Simulation summary

compound, symmetry, method, volume-normalized absorption cross section of a small nanosphere in water (400–700 nm) [μm²/μm³], volume-normalized absorption cross section of a small nanosphere in water (700–1350 nm) [μm²/μm³]
In2SnTe2, "C2/m, No. 12", r²SCAN+rVV10, 11, 2.4
CoMn3N4, "I-42m, No. 121", r2SCAN meta-GGA, 20, 7.9
La4Rh2Au, "I-42d, No. 122", r2SCAN meta-GGA, 15, 5.3
Ra2SrRuO6, "Fm-3m, No. 225", r2SCAN meta-GGA, 13, 4.4
ScRhZn, "Cmcm, No. 63", r2SCAN meta-GGA, 17, 6.6
Sr2Cu3Zn5, "P-4m2, No. 115", r2SCAN meta-GGA, 23, 3.0
SrMgAg, "Pnma, No. 62", r2SCAN meta-GGA, 33, 4.2
SrScAu2Ga2, P-3m1, r2SCAN meta-GGA, 16, 5.8
SrPd2Zn3, "P6/mmm, No. 191", r2SCAN meta-GGA, 32, 4.6
Zr4AuInC2, "P-6m2, No. 187", r2SCAN meta-GGA, 15, 6.5
V2W7, "P-3m1, No. 164", r2SCAN meta-GGA, 11, 4.2
Y2FeZn, "P4/mmm, No. 123", r2SCAN meta-GGA, 18, 9.3
MgPt2, "C2/m, No. 12", r2SCAN meta-GGA, 16, 4.3
NiSi2P3, Imm2, r2SCAN meta-GGA, 6.5, 6.3
SrCaPt2Zn2, "P-3m1, No. 164", r2SCAN meta-GGA, 20, 10
Cu2Ga, Pnma, r2SCAN meta-GGA, 19, 2.9
Nb4AuC2S, "P-6m2, No. 187", r2SCAN meta-GGA, 15, 3.9
YFeRu, "Imma, No. 74", r2SCAN meta-GGA, 15, 3.9
C15 ZrW2, -, r2SCAN meta-GGA, 9.6, 3.3
Y3Ru2Pd, "P4/mmm, No. 123", r2SCAN meta-GGA, 20, 5.8
LaNi2Al, "Pmma, No. 51", r2SCAN meta-GGA, 18, 5.4
Ba2Cu2AsP, "P-6m2, No. 187", r2SCAN meta-GGA, 13, 1.2
Y3Ni2PtIn3, "P-62m, No. 189", r2SCAN meta-GGA, 16, 6.9
Zr5IrZn4, "P4/mmm, No. 123", r2SCAN meta-GGA, 15, 4.6